DFT results

Calculations on Mg2CdZn3Se6 (P3m1) with MACE-MPA-0+D3(BJ) (machine-learned potential) yield a lowest optical phonon at the zone centre (negative if imaginary) of 21.92 cm⁻¹.
With MACE-MPA-0 (machine-learned potential), we obtain for MgCd2BiClI2 (Pm) a lowest optical phonon at the zone centre (negative if imaginary) of 23.93 cm⁻¹.
With DFT (r2SCAN), we obtain for trigonal Ca1 Cr1 F6 In1 (#149) (in the unit cell of CaInVF6) a lowest optical phonon at the zone centre (negative if imaginary) of 46.68 cm⁻¹.
With PET-OMat-S (machine-learned potential), we obtain for Mo2RhCo (Pmmm) a lowest optical phonon at the zone centre (negative if imaginary) of 115.6 cm⁻¹.
Calculations on orthorhombic aluminum orthovanadate (AlVO4) (#63) with PET-MAD-S 1.6 (machine-learned potential) yield a lowest optical phonon at the zone centre (negative if imaginary) of 181.2 cm⁻¹, a mean lattice thermal conductivity at 300 K of 22.49 W/(m K) and a mean lattice thermal conductivity at 300 K with a single isotope of each element of 22.52 W/(m K).
Calculations on RbTlCuAuI4 (C2) (+1% uniaxial strain along [100], other dimensions held) with PET-OMat-S (machine-learned potential) yield a lowest optical phonon at the zone centre (negative if imaginary) of 16.79 cm⁻¹.
Calculations on antiperovskite La3InO (Pm-3m) (+2.25% uniaxial strain along [110], other dimensions held) with SevenNet-l3i5 (machine-learned potential) yield a lowest optical phonon at the zone centre (negative if imaginary) of 24.95 cm⁻¹.
Calculations on Fe2Pt (Fd-3m) with EAM (force field) yield a lowest optical phonon at the zone centre (negative if imaginary) of 60.06 cm⁻¹.